At the r²SCAN+rVV10 level, Hg2TeS (space group P-4m2) shows a unit cell volume of 119.9 Å³ and a number of atoms in the cell of 4. According to GFN1-xTB (tight binding), SnSi5 (space group Imm2, no. 44) has a unit cell volume (12 atoms) of 279.1 Å³. According to DFT-PBEsol, Ir2ZnZr (space group I4/mmm, no. 139) has a unit cell volume of 123.1 Å³ and a number of formula units Z of 2. At the PET-OMat-S (machine-learned potential) level, CsNaHgSe2 (space group I-4m2) shows a unit cell volume (Z = 2) of 322.0 Å³. According to DFT-r2SCAN, BaWP3 (space group C2/m, no. 12) has a unit cell volume of 513.2 Å³ and a number of atoms in the cell of 20. According to MS1, PbCd2Se3 (space group Imm2, no. 44) has a unit cell volume of 389.6 Å³, a number of formula units Z of 2 and a volume per atom of 32.47 Å³. According to DFT-r2SCAN, TaNi6Ga (space group P4/mmm, no. 123) has a unit cell volume (Z = 1) of 92.05 Å³. According to DFT-r2SCAN, Ta3SiC (space group Cmcm, no. 63) has a unit cell volume of 283.2 Å³ and a number of formula units Z of 4. According to DFT-r2SCAN, RhNb2O6 (space group P42/mnm, no. 136) has a unit cell volume (Z = 2) of 206.6 Å³. According to vdW-DF-cx, La2MgSb4 (space group P-4m2, no. 115) has a unit cell volume (7 atoms) of 209.4 Å³. According to DFT-r2SCAN, SrPd4CuSb2 (space group R-3m) has a unit cell volume (hexagonal axes, 24 atoms) of 474.2 Å³. According to r²SCAN+rVV10, RbLu2F7 (space group Cmmm, no. 65) has a unit cell volume of 322.2 Å³ and a number of formula units Z of 2. According to DFT-r2SCAN, LiMg2IO6 (space group R3, no. 146) has a unit cell volume (hexagonal axes) of 321.9 Å³ and a number of formula units Z of 3. According to DFT-r2SCAN, TiCoCu (space group I4mm, no. 107) has a unit cell volume of 76.50 Å³ and a number of atoms in the cell of 6. At the PET-OMat-S (machine-learned potential) level, RhIn2 (space group Fm-3m, no. 225) shows a unit cell volume (Z = 4) of 261.8 Å³ and a volume per atom of 21.82 Å³. According to DFT-r2SCAN, LaIrSi-type BaPtAs has a unit cell volume of 309.4 Å³, a number of atoms in the cell of 12 and a volume per atom of 25.78 Å³.